First-principles data

* SrCu2SiSe4 (I222): r2SCAN meta-GGA volume of the conventional unit cell (16 atoms) 377.0 Å³
* Ni3FeSe8 (C2/m): r2SCAN+rVV10 volume of the conventional unit cell 441.1 Å³, number of atoms in the cell 24, volume per atom 18.38 Å³
* Co3NiSiGe (P3m1): DFT (PBEsol) cell volume V (Z = 1) 64.90 Å³, volume per atom 10.82 Å³
* rock-salt SnTe (Fm-3m): r2SCAN+rVV10 unit-cell volume 253.4 Å³, number of formula units Z 4
* AgCuHgSiS4 (I-4): PET-OMAD-S+D3(BJ) (machine-learned potential) unit-cell volume 311.9 Å³, number of formula units Z 2, volume per atom 19.50 Å³
* RbYZnTe3 (Pnma): r2SCAN+rVV10 unit-cell volume 837.4 Å³, number of formula units Z 4
* ZrB (Cmcm): r2SCAN meta-GGA conventional cell volume (8 atoms) 108.4 Å³
* Rh2B3 (P6_3/mmc): DFT-LDA unit cell volume (10 atoms) 94.44 Å³
* YNi2Ge2 (Fmmm): DFT (PBEsol) cell volume (Z = 4) 312.4 Å³
* Ba2CuO4 (I4/mmm): r2SCAN+rVV10 unit cell volume (14 atoms) 204.5 Å³, volume per atom 14.61 Å³
* PdAg2Br6 (P-31m): vdW-DF3-opt1 conventional cell volume 225.3 Å³, number of atoms in the cell 9, volume per atom 25.04 Å³
* KCaAs (P-6m2): r2SCAN+rVV10 unit cell volume 107.1 Å³, number of formula units Z 1
* spinel MnFe2O4: revPBE+D3 (remark: D3 may have made this false) unit cell volume (Z = 8) 597.0 Å³, volume per atom 10.66 Å³
* Ba2CoUO6 (Fm-3m): CHGNet 0.3.0 (machine-learned potential) volume of the conventional unit cell 603.4 Å³, number of formula units Z 4, volume per atom 15.08 Å³
* LiAgGa2 (P2/m): MACE-MPA-0 (machine-learned potential) volume of the conventional unit cell (Z = 3) 197.5 Å³
* In2C3N6 (R-3c): CAM-B3LYP unit cell volume (hexagonal axes) 932.5 Å³, number of formula units Z 6
* Au4CuGa2 (Pbam): SevenNet-l3i5 (machine-learned potential) cell volume V 240.8 Å³, number of atoms in the cell 14
* Cr3Re (P4/mmm): rSCAN unit-cell volume 48.81 Å³, number of formula units Z 1, volume per atom 12.20 Å³
* Lu2Mn3Sb3O14 (C2/m): PBE+U unit-cell volume 539.0 Å³, number of formula units Z 2
* wurtzite ZnO (P63mc): MACE-MPA-0 (machine-learned potential) conventional cell volume (Z = 2) 49.66 Å³, volume per atom 12.42 Å³
* BeHg4S5 (I-4): MS1 unit cell volume 463.8 Å³, number of formula units Z 2
* BaGaH5 (F-43m): PBEsol+D3 volume of the conventional unit cell 312.7 Å³, number of atoms in the cell 28
* SC16 GaAs (Pa-3): DFT-LDA cell volume 326.3 Å³, number of atoms in the cell 16, volume per atom 20.39 Å³
* BeCu2GeS4 (I-42m): PET-OMAD-S (machine-learned potential) unit-cell volume 269.1 Å³, number of formula units Z 2